DFT results

r2SCAN+rVV10 run on Ba7LaSi16 (space group P-3m1, no. 164) finished: ratio of the two largest principal plasma energies (smaller/larger) = 1, solar absorptance α_s (flat surface) = 55 %, T_vis (daylight, 10 nm thick film) = 32 %, plasmonic FOM (−Re ε/Im ε) at 633 nm = 0.00, reflectance (633 nm) = 43 %, polarised reflectance contrast ΔR at 633 nm = 3 points
r2SCAN run on GaHf3N2 (space group P63/mmc) finished: ratio of the two largest principal plasma energies (smaller/larger) = 1, solar absorptance α_s (flat surface) = 40 %, T_vis (daylight, 10 nm thick film) = 18 %, plasmonic FOM (−Re ε/Im ε) at 633 nm = 0.10, reflectance (633 nm) = 60 %, polarised reflectance contrast ΔR at 633 nm = 4 points
r2SCAN run on TiNb3Al2C2 (space group P3m1) finished: ratio of the two largest principal plasma energies (smaller/larger) = 1, solar absorptance α_s (flat surface) = 48 %, T_vis (daylight, 200 nm thick film) = 0.00 %, plasmonic FOM (−Re ε/Im ε) at 555 nm = 0.00, reflectance (555 nm) = 43 %, polarised reflectance contrast ΔR at 555 nm = 3 points
r2SCAN run on Y4P2S (space group R-3m, no. 166) finished: ratio of the two largest principal plasma energies (smaller/larger) = 1, solar absorptance α_s (flat surface) = 58 %, T_vis (daylight, 10 nm thick film) = 61 %, plasmonic FOM (−Re ε/Im ε) at 633 nm = 0.23, reflectance (633 nm) = 41 %, polarised reflectance contrast ΔR at 633 nm = 28 points
r2SCAN run on Mg2ZrSn (space group P4/nmm) finished: ratio of the two largest principal plasma energies (smaller/larger) = 1, solar absorptance α_s (flat surface) = 28 %, T_vis (daylight, 200 nm thick film) = 0.00 %, plasmonic FOM (−Re ε/Im ε) at 555 nm = 0.51, reflectance (555 nm) = 68 %, polarised reflectance contrast ΔR at 555 nm = 2 points
r2SCAN run on La4Mg3Co2 (space group P2/m, no. 10) finished: ratio of the two largest principal plasma energies (smaller/larger) = 0.97, solar absorptance α_s (flat surface) = 40 %, T_vis (daylight, 200 nm thick film) = 0.00 %, plasmonic FOM (−Re ε/Im ε) at 555 nm = 0.27, reflectance (555 nm) = 56 %, polarised reflectance contrast ΔR at 555 nm = 1 points
r2SCAN+rVV10 run on Ga2BiSb (space group I-42d, no. 122) (remark: only rough, in a semimetal) finished: ratio of the two largest principal plasma energies (smaller/larger) = 0.97
r2SCAN run on hP12-tungsten diboride (space group P63/mmc, no. 194) finished: ratio of the two largest principal plasma energies (smaller/larger) = 0.77, solar absorptance α_s (flat surface) = 39 %, T_vis (daylight, 10 nm thick film) = 33 %, plasmonic FOM (−Re ε/Im ε) at 633 nm = 0.38, reflectance (633 nm) = 54 %, polarised reflectance contrast ΔR at 633 nm = 29 points